DFT results

Task: estimate the r²SCAN+rVV10 shifted to the HSE06 gap result for SiH2Cl6 (space group C2/c).
Answer: RI (long-wavelength limit) 1.63, ε<sub>∞</sub> 2.66, real refractive index (589 nm) 1.65, optical birefringence (λ → ∞) 0.051, Δn(589 nm) 0.053 and V-number 53

Task: estimate the LDA result for Fe<sub>2</sub>TeS<sub>6</sub> (space group P4<sub>2</sub>/mnm) (at 20 GPa).
Answer: net magnetic moment μ 0.2 μB per atom

Q: What does HSE06+BSE give for Li<sub>5</sub>HCl<sub>4</sub> (space group I4/mmm) ([110] axis strained uniaxially by +1%)?
A: The binding energy of the first direct exciton is 1.131 eV, the spectral position of the lowest-energy bright exciton is 4.720 eV and the n at 589 nm including e–h interaction is 1.910.

Q: What does r²SCAN give for Mn5Rh6Al (space group Immm)?
A: The mean atomic volume is 14 Å³ per atom.